First-principles data

Compound & Symmetry & Theory & Result \\
\hline
Ba1 Cd1 Cl2 F2 & R$\bar{3}$m, no. 166 & PET-MAD-S 1.6+D3(BJ) (machine-learned potential) & volume of the unit cell (hexagonal axes, 18 atoms) 433.4 Å³ \\
Al1 Au1 La1 & Imm2, no. 44 & PET-OMat-S (machine-learned potential) & unit cell volume (Z = 4) 286.0 Å³ \\